PBEsol gives Cs2MgBrCl3 in Immm a longitudinal acoustic velocity (polycrystalline average) of 2.986 km s⁻¹, an isotropic aggregate V$_S$ of 1.575 km s⁻¹ and an elastic-constant Debye temperature T$_D$ of 164.9 K.

PBEsol gives cubic Mg$_3$Ca in Fm$\bar{3}$m a longitudinal acoustic velocity (polycrystalline average) of 5.450 km s⁻¹, an isotropic aggregate V$_S$ of 3.064 km s⁻¹ and an elastic-constant Debye temperature T$_D$ of 345.0 K.

PBEsol gives tetragonal Ta$_5$NbRu$_2$ in I4/mmm a longitudinal acoustic velocity (polycrystalline average) of 4.944 km s⁻¹, an isotropic aggregate V$_S$ of 2.533 km s⁻¹ and an elastic-constant Debye temperature T$_D$ of 331.9 K.

PBEsol gives monoclinic Ti$_2$MoZr$_6$N$_3$ in C2/m a longitudinal acoustic velocity (polycrystalline average) of 6.005 km s⁻¹, an isotropic aggregate V$_S$ of 3.101 km s⁻¹ and an elastic-constant Debye temperature T$_D$ of 407.0 K.

PBEsol predicts that orthorhombic In$_3$Al$_2$P$_4$As in Imm2 has a longitudinal acoustic velocity (polycrystalline average) of 5.347 km s⁻¹, an isotropic aggregate V$_S$ of 2.920 km s⁻¹ and an elastic-constant Debye temperature T$_D$ of 337.3 K.

PBEsol gives tetragonal ZrVRu$_2$ in P4/mmm a longitudinal acoustic velocity (polycrystalline average) of 5.931 km s⁻¹, an isotropic aggregate V$_S$ of 2.979 km s⁻¹ and an elastic-constant Debye temperature T$_D$ of 403.1 K.